Task: estimate the r2SCAN + spin-orbit coupling result for Sr2AuP (R-3m).
Answer: spin-orbit splitting energy Δ0 of the valence band 0.092 eV, valence-band spin-splitting energy 0.00 meV, linear-in-k valence-band spin-splitting parameter 0.00 eV Å, magnitude of the conduction-band spin splitting 0.00 meV and spin-splitting coefficient α for conduction electrons 0.00 eV Å

Q: What does r2SCAN give for BaCoC2O6 (R-3m) (spins alternating (10-11) planes)?
A: The volume is 12.2 Å^3/atom.